orthorhombic ordered LiBr0.75Cl0.25 (No. 31)
functional: r2SCAN
hull distance: 2 meV per atom
atomization energy per atom: 3.27 eV per atom
calculated density: 2.64 g/cm³

SrEuCl2F2 (P4mm)
functional: r2SCAN
hull distance: 0.0 meV per atom
atomization energy per atom: 4.94 eV per atom
calculated density: 4.92 g/cm³

monoclinic CoIrSb6 (No. 12)
functional: r2SCAN
hull distance: 7 meV per atom
atomization energy per atom: 3.66 eV per atom
calculated density: 8.37 g/cm³
spin-orbit-corrected formation energy per atom: -0.258 eV per atom

cubic Cs2AgCmI6 (No. 225)
functional: r2SCAN+rVV10
hull distance: 19 meV per atom
atomization energy per atom: 3.15 eV per atom
calculated density: 5.24 g/cm³
net magnetic moment: 0.00 μB per formula unit
spin-orbit-corrected formation energy per atom: -1.375 eV per atom

monoclinic C2H2N4O2 (No. 14)
functional: r2SCAN+rVV10
hull distance: 525 meV per atom
atomization energy per atom: 4.55 eV per atom
calculated density: 1.89 g/cm³

alpha-Cu3(AsO4)2 (No. 14)
functional: r2SCAN+U
hull distance: 18 meV per atom
calculated density: 5.34 g/cm³
experiment: density = 5.16 g/cm³ (monoclinic)

Pd2US4 (I41/a)
functional: r2SCAN
hull distance: 7 meV per atom
atomization energy per atom: 4.68 eV per atom
calculated density: 7.02 g/cm³
spin-orbit-corrected formation energy per atom: -1.037 eV per atom

monoclinic LiMnPaO5 (No. 15)
functional: r2SCAN+U
hull distance: 137 meV per atom
calculated density: 7.32 g/cm³
spin-orbit-corrected formation energy per atom: -2.792 eV per atom

rhombohedral TlPaCl6 (No. 148)
functional: r2SCAN+rVV10
hull distance: 0.0 meV per atom
atomization energy per atom: 4.09 eV per atom
calculated density: 4.25 g/cm³
spin-orbit-corrected formation energy per atom: -1.945 eV per atom

triclinic C13H6S12 (No. 2)
functional: r2SCAN+rVV10
hull distance: 301 meV per atom
atomization energy per atom: 4.64 eV per atom
calculated density: 1.96 g/cm³

hexagonal LiBC (No. 194)
functional: r2SCAN
hull distance: 0.0 meV per atom
atomization energy per atom: 5.58 eV per atom
calculated density: 2.17 g/cm³

monoclinic C8H11N3O4 (No. 4)
functional: r2SCAN+rVV10
hull distance: 138 meV per atom
atomization energy per atom: 4.80 eV per atom
calculated density: 1.61 g/cm³